Calculated properties

1. orthorhombic AsN2NbTa2 (Amm2, #38): r2SCAN+D3(BJ) unit cell volume 152.9 Å³, number of atoms in the cell 12
2. trigonal F6HfRb2 (P-3m1, #164): r2SCAN conventional cell volume (9 atoms) 154.1 Å³
3. Cs2Pt (P63/mmc): HSE06 cell volume V 238.4 Å³, number of atoms in the cell 6
4. monoclinic Cd7Sb16Zr (C2, #5): r2SCAN+rVV10 conventional cell volume (Z = 2) 1478 Å³
5. orthorhombic Cu2Ti (Cmcm, #63): PBEsol cell volume V 154.1 Å³, number of formula units Z 4
6. tetragonal BaCuGe3 (I4mm, #107): MACE-MPA-0 (machine-learned potential) unit cell volume 220.4 Å³, number of atoms in the cell 10
7. Cr23C6-type B6Fe23 (Fm-3m, #225): r2SCAN cell volume V (Z = 4) 1204 Å³, volume per atom 10.38 Å³
8. orthorhombic ordered TiSi0.5Ge0.5 (Pmmm, #47): r2SCAN unit cell volume (4 atoms) 60.83 Å³
9. tetragonal Co4LaLu3Si4 (I4mm, #107): PET-OMat-S (machine-learned potential) cell volume 415.6 Å³, number of atoms in the cell 24
10. monoclinic Rb2S4Te (C2/m, #12): r2SCAN+rVV10 unit cell volume (14 atoms) 403.2 Å³, volume per atom 28.80 Å³
11. monoclinic O11Rb2Si5 (C2, #5): r2SCAN+rVV10 unit-cell volume 600.5 Å³, number of atoms in the cell 36, volume per atom 16.68 Å³
12. hexagonal ordered Mg0.5Cd0.5S0.5Se0.5 (P6_3mc, #186): LDA unit-cell volume (8 atoms) 200.5 Å³
13. tetragonal MoNb10Sn4W (I-42m, #121): PBEsol volume of the conventional unit cell 569.3 Å³, number of formula units Z 2, volume per atom 17.79 Å³
14. tetragonal PtRuTa2 (I4/mmm, #139): r2SCAN unit-cell volume 127.4 Å³, number of atoms in the cell 8
15. tetragonal Ag2Al2Ba (P4/nmm, #129): r2SCAN unit-cell volume 237.8 Å³, number of formula units Z 2
16. Hf2Se (P63/mmc): PET-OMat-S (machine-learned potential) conventional cell volume 126.8 Å³, number of atoms in the cell 6
17. orthorhombic B2NdOs2 (Fddd, #70): PBE unit cell volume (40 atoms) 609.2 Å³
18. MgLa2Y (P4mm): HSE06 unit cell volume (Z = 1) 134.3 Å³, volume per atom 33.58 Å³
19. hexagonal Ba3Hf2O9Zr (P6_3/mmc, #194): HSE06 volume of the conventional unit cell (Z = 2) 457.2 Å³
20. rutile F2Zn (P4_2/mnm, #136): PBE volume of the unit cell (Z = 2) 73.46 Å³
21. SnPo (P63/mmc): r2SCAN+rVV10 cell volume V (4 atoms) 137.0 Å³, volume per atom 34.25 Å³
22. monoclinic CuGe2O8Sm2 (Cm, #8): r2SCAN conventional cell volume 647.9 Å³, number of atoms in the cell 52
23. trigonal O6Sn2Zr (P-31m, #162): r2SCAN cell volume (9 atoms) 110.0 Å³
24. monoclinic ordered In0.5GaAl0.5S3 (Cm, #8): PET-MAD-S 1.6+D3(BJ) (machine-learned potential) unit-cell volume (20 atoms) 410.3 Å³
25. cubic CPd2TaV3 (Fd-3m, #227): PBE volume of the unit cell (Z = 16) 1560 Å³
26. Mo3B2 (P4/mbm): PBE volume of the conventional unit cell 114.8 Å³, number of atoms in the cell 10
27. monoclinic AsO8SbSrZr (Cm, #8): SevenNet-l3i5+D3(BJ) (machine-learned potential) cell volume 375.6 Å³, number of formula units Z 2
28. orthorhombic MgPd3 (Fmmm, #69): LDA unit cell volume (Z = 4) 232.4 Å³, volume per atom 14.52 Å³
29. TaMoGe2Si2 (Amm2): PBE unit cell volume 180.6 Å³, number of formula units Z 2, volume per atom 15.05 Å³
30. triclinic C7H3ClN2O2 (P-1, #2): HSE06+D3 unit cell volume (Z = 2) 380.1 Å³
31. palmierite-type O8Sr3V2: PET-OMat-S (machine-learned potential) unit-cell volume (hexagonal axes) 574.3 Å³, number of atoms in the cell 39
32. bct Sn (I4/mmm, #139): PET-OMat-S (machine-learned potential) (remark: doubtful: it relaxed to a cell whose proportions differ from the given one's by over 8%) unit cell volume (2 atoms) 55.74 Å³